DFT results

PW91 gives rocksalt cerium monotelluride a unit cell volume (8 atoms) of 257.2 Å³ and a volume per atom of 32.15 Å³.
r²SCAN predicts that CsGaSn2S6 in P1, no. 1 has a unit cell volume of 282.6 Å³ and a number of atoms in the cell of 10.
optB88-vdW gives NbPCl in P3m1 a unit cell volume (Z = 1) of 60.16 Å³.
PET-OMat-S (machine-learned potential) gives NiPd in P-6m2, no. 187 a unit cell volume of 26.62 Å³ and a number of formula units Z of 1.
r²SCAN gives MgNb2B6 in P6/mmm, no. 191 a unit cell volume (9 atoms) of 84.33 Å³ and a volume per atom of 9.370 Å³.
PW91 predicts that Ga2Al4PAs5 in Cm, no. 8 has a unit cell volume of 561.3 Å³ and a number of formula units Z of 2.
r²SCAN gives LaPd2Ag3 in P6/mmm a unit cell volume (Z = 1) of 119.1 Å³.
r²SCAN gives TiCd in P4/nmm a unit cell volume (Z = 2) of 75.24 Å³.
r²SCAN gives LiNbO3-type PbZnO3 in R3c, no. 161 a unit cell volume (hexagonal axes) of 367.5 Å³, a number of atoms in the cell of 30 and a volume per atom of 12.25 Å³.
r²SCAN gives LaRuAl in Pnma, no. 62 a unit cell volume (12 atoms) of 248.0 Å³.
BLYP predicts that LaAuSb2 in P4/nmm, no. 129 has a unit cell volume of 231.6 Å³ and a number of atoms in the cell of 8.
r²SCAN predicts that HfZn2 in P6/mmm, no. 191 has a unit cell volume of 49.50 Å³, a number of atoms in the cell of 3 and a volume per atom of 16.50 Å³.
r²SCAN predicts that ordered Mg0.5Zn0.5 in Cmmm, no. 65 has a unit cell volume of 139.3 Å³ and a number of atoms in the cell of 8.
mBEEF predicts that Cu2HgSnS4 in I-42m has a unit cell volume of 345.6 Å³ and a number of atoms in the cell of 16.
r²SCAN+rVV10 predicts that AlAsSiS in P3m1, no. 156 has a unit cell volume of 90.32 Å³ and a number of atoms in the cell of 4.
r²SCAN predicts that Na2ZnBe2O4 in C2/m, no. 12 has a unit cell volume of 177.8 Å³ and a number of atoms in the cell of 18.
MACE-MPA-0 (machine-learned potential) gives HfTaC2 in R-3m, no. 166 a unit cell volume (hexagonal axes) of 140.8 Å³, a number of atoms in the cell of 12 and a volume per atom of 11.73 Å³.
PBE predicts that BaSO4 (barium sulfate) in Pnma, no. 62 has a unit cell volume (24 atoms) of 362.4 Å³.
r²SCAN gives ReAsS in Pmn21 a unit cell volume (Z = 2) of 98.46 Å³.
PBEsol gives Au2CdSiS2Se2 in C2, no. 5 a unit cell volume (Z = 2) of 368.0 Å³.
MS0 predicts that Ba2AuIn3 in Cm, no. 8 has a unit cell volume (Z = 2) of 366.1 Å³.
r²SCAN predicts that NbSiSb in P4/nmm, no. 129 has a unit cell volume (Z = 2) of 109.7 Å³.
PBEsol predicts that TaV2W3 in Cmmm, no. 65 has a unit cell volume (12 atoms) of 182.1 Å³.
GFN1-xTB (tight binding) gives GeCSn6 in Cmm2, no. 35 a unit cell volume of 451.4 Å³, a number of atoms in the cell of 16 and a volume per atom of 28.21 Å³.